DFT results

DFT (r2SCAN) gives CaZnIn in C2/m a cell volume (Z = 4) of 284.4 Å³.

BEEF-vdW gives Hf2ZrTi3In2 in Fmmm a cell volume of 645.6 Å³ and a number of formula units Z of 4.

r2SCAN+D4 predicts that Tl2TeBr6 in P4/mnc has a cell volume of 598.7 Å³ and a number of atoms in the cell of 18.

MEAM (force field) gives CoNi$_{6}$ in C2/m a cell volume of 153.3 Å³ and a number of formula units Z of 2.

DFT-PBEsol gives Ag in Fm-3m a cell volume (4 atoms) of 66.66 Å³.

DFT (r2SCAN) predicts that Li$_{2}$TiN$_{2}$ in P$\bar{3}$m1 has a cell volume of 43.70 Å³ and a number of atoms in the cell of 5.

DFT (r2SCAN) predicts that Sr2TiRuO6 in I4/mmm has a cell volume of 240.1 Å³ and a number of atoms in the cell of 20.

DFT-PBEsol predicts that WN$_{2}$ in R$\bar{3}$m has a cell volume (hexagonal axes) of 86.78 Å³ and a number of formula units Z of 3.

r2SCAN+rVV10 predicts that BaAu2SiSe4 in I222 has a cell volume (Z = 2) of 431.4 Å³.

r2SCAN+rVV10 gives CdTeO$_{3}$ in Aem2 a cell volume of 282.0 Å³ and a number of atoms in the cell of 20.

DFT (r2SCAN) gives AmB$_{4}$O$_{8}$ in C2/c a cell volume (Z = 4) of 444.6 Å³.

rev-vdW-DF2 gives LiN$_{3}$ in C2/m a cell volume of 85.76 Å³ and a number of formula units Z of 2.

EAM (force field) gives Ti6WAl5 in Cmmm (remark: doubtful: it relaxed to a cell whose proportions differ from the given one's by over 8%) a cell volume (Z = 2) of 421.4 Å³.

rigid-ion Morse (force field) predicts that TiGe$_{2}$O$_{6}$ in C2 has a cell volume (18 atoms) of 317.1 Å³ and a volume per atom of 17.62 Å³.

PET-OMat-S (machine-learned potential) predicts that Na2HgS2 in I4/mmm has a cell volume (10 atoms) of 267.4 Å³.

hybrid DFT (HSE06) gives Ta$_{5}$WCo$_{6}$ in Immm (remark: doubtful: a missing or small moment may come from starting with too little spin, or none) a cell volume of 328.4 Å³ and a number of formula units Z of 2.

r2SCAN+rVV10 gives TiHfSe4 in P-3m1 a cell volume (6 atoms) of 142.3 Å³.

MACE-MPA-0+D3(BJ) (machine-learned potential) predicts that MgHg$_{3}$O$_{2}$S$_{2}$ in C2 has a cell volume of 320.4 Å³ and a number of formula units Z of 2.

r2SCAN+rVV10 gives Bi$_{2}$TiO$_{5}$ in Cmc2$_{1}$ a cell volume (Z = 4) of 481.0 Å³.

MACE-MPA-0 (machine-learned potential) predicts that LaAl in P6$_{3}$/mmc has a cell volume of 208.0 Å³ and a number of atoms in the cell of 8.

DFT (r2SCAN) predicts that Sr$_{3}$Mg$_{4}$In$_{4}$ in Immm has a cell volume (22 atoms) of 645.0 Å³.

MACE-MPA-0 (machine-learned potential) predicts that Ca2Pd2Ag in Immm has a cell volume of 227.2 Å³, a number of atoms in the cell of 10 and a volume per atom of 22.72 Å³.

HSEsol gives KAu3S2 in P-3m1 a cell volume of 160.0 Å³ and a number of atoms in the cell of 6.

MACE-MPA-0 (machine-learned potential) predicts that TiNiGeSi in Pmn21 has a cell volume (Z = 2) of 109.2 Å³ and a volume per atom of 13.65 Å³.